{"compound": "Pb2SeTe", "space_group": "Pmm2", "method": "DFT-r2SCAN", "volume of the conventional unit cell [Å³]": 131.1, "number of atoms in the cell": 4}
{"compound": "trigonal GaHgCl", "space_group": "P3m1", "method": "rev-vdW-DF2", "volume of the conventional unit cell [Å³]": 84.99, "number of atoms in the cell": 3}
{"compound": "rhombohedral GaBP2", "space_group": "R3m", "method": "DFT (LDA)", "volume of the conventional unit cell (hexagonal axes) [Å³]": 184.3, "number of atoms in the cell": 12}
{"compound": "Li2Mn2CoO8", "space_group": "C2/m", "method": "MACE-MPA-0 (machine-learned potential)", "volume of the conventional unit cell [Å³]": 273.1, "number of atoms in the cell": 26, "volume per atom [Å³]": 10.50}
{"compound": "In4AlSb5", "space_group": "I-4m2", "method": "GAM", "volume of the conventional unit cell [Å³]": 737.3, "number of formula units Z": 2}
{"compound": "Ti2Ga", "space_group": "P-62m", "method": "PET-OMat-S (machine-learned potential)", "volume of the conventional unit cell [Å³]": 100.2, "number of formula units Z": 2}
{"compound": "zinc-blende GaP", "space_group": "F-43m", "method": "PBEsol+D3(BJ)", "volume of the conventional unit cell [Å³]": 161.0, "number of formula units Z": 4}
{"compound": "trigonal SnGeSi", "space_group": "P3m1", "method": "PET-OMat-S (machine-learned potential)", "volume of the conventional unit cell (Z = 2) [Å³]": 159.5}
{"compound": "tetragonal NbTiSb", "space_group": "P4/nmm", "method": "DFT-PBEsol", "volume of the conventional unit cell (6 atoms) [Å³]": 108.9}
{"compound": "Ti2Nb2C3N", "space_group": "I4/mmm", "method": "DFT-PBEsol", "volume of the conventional unit cell (16 atoms) [Å³]": 166.1}
{"compound": "orthorhombic NiTaSi", "space_group": "Pnma", "method": "r2SCAN+rVV10", "volume of the conventional unit cell (Z = 4) [Å³]": 157.9}
{"compound": "tetragonal CoZnSe2", "space_group": "P-4m2", "method": "DFT-r2SCAN", "volume of the conventional unit cell (Z = 5) [Å³]": 438.6}
{"compound": "monoclinic Tl3KRb2F6", "space_group": "C2/m", "method": "DFT-r2SCAN", "volume of the conventional unit cell (Z = 2) [Å³]": 514.3}
{"compound": "tetragonal CuPd5Mg4", "space_group": "P4/mmm", "method": "DFT-PBEsol", "volume of the conventional unit cell (Z = 1) [Å³]": 149.3}
{"compound": "rhombohedral NbB3", "space_group": "R-3m", "method": "DFT-PBEsol", "volume of the conventional unit cell (hexagonal axes, 24 atoms) [Å³]": 212.9}
{"compound": "Heusler AlPt2Sc", "method": "DFT-r2SCAN", "volume of the conventional unit cell [Å³]": 255.8, "number of formula units Z": 4, "volume per atom [Å³]": 15.99}
{"compound": "tetragonal AgPdCaSi2", "space_group": "I-4m2", "method": "DFT-PBEsol", "volume of the conventional unit cell [Å³]": 177.4, "number of formula units Z": 2}
{"compound": "tetragonal InTlF4", "space_group": "P4/mmm", "method": "DFT-r2SCAN", "volume of the conventional unit cell (Z = 1) [Å³]": 113.8}
{"compound": "monoclinic Ga4SeS3", "space_group": "Cm", "method": "rev-vdW-DF2", "volume of the conventional unit cell (16 atoms) [Å³]": 362.7, "volume per atom [Å³]": 22.67}
{"compound": "monoclinic Ag2AuPd5", "space_group": "P2/m", "method": "DFT-r2SCAN", "volume of the conventional unit cell (Z = 1) [Å³]": 126.0}
{"compound": "trigonal SiGe", "space_group": "P-3m1", "method": "BLYP", "volume of the conventional unit cell [Å³]": 93.89, "number of atoms in the cell": 4}
{"compound": "cubic ZnIrTaMg", "space_group": "F-43m", "method": "r2SCAN+rVV10", "volume of the conventional unit cell (Z = 4) [Å³]": 247.1, "volume per atom [Å³]": 15.44}
{"compound": "rhombohedral La2TeS", "space_group": "R3m", "method": "DFT-r2SCAN", "volume of the conventional unit cell (hexagonal axes) [Å³]": 358.9, "number of formula units Z": 3}
{"compound": "orthorhombic MnTe", "space_group": "Pnma", "method": "r2SCAN+rVV10", "volume of the conventional unit cell [Å³]": 238.2, "number of atoms in the cell": 8, "volume per atom [Å³]": 29.78}
{"compound": "UO2", "space_group": "Fm-3m", "method": "DFT-PBEsol", "volume of the conventional unit cell (Z = 4) [Å³]": 153.6, "volume per atom [Å³]": 12.80}
{"compound": "WReF8", "space_group": "Cmmm", "method": "r2SCAN+U", "volume of the conventional unit cell (20 atoms) [Å³]": 252.6, "volume per atom [Å³]": 12.63}
{"compound": "MnP-type SnPd", "method": "PET-MAD-S 1.6 (machine-learned potential)", "volume of the conventional unit cell (8 atoms) [Å³]": 156.6}
{"compound": "orthorhombic BeV20Si4C7", "space_group": "Cmm2", "method": "DFT-r2SCAN", "volume of the conventional unit cell (Z = 2) [Å³]": 686.1}
{"compound": "Cr3Si-type HgZr3", "method": "DFT (LDA)", "volume of the conventional unit cell (8 atoms) [Å³]": 163.1}
{"compound": "rhombohedral TaNa2NO6", "space_group": "R32", "method": "DFT-PBEsol", "volume of the conventional unit cell (hexagonal axes, 30 atoms) [Å³]": 432.5}
{"compound": "rhombohedral Ga3AlAg4Mg4Ba4", "space_group": "R3m", "method": "DFT-r2SCAN", "volume of the conventional unit cell (hexagonal axes, 48 atoms) [Å³]": 1377, "volume per atom [Å³]": 28.68}
{"compound": "Y2Mn2FeCoGe4", "space_group": "C222", "method": "PET-OMat-S (machine-learned potential)", "volume of the conventional unit cell (20 atoms) [Å³]": 331.7}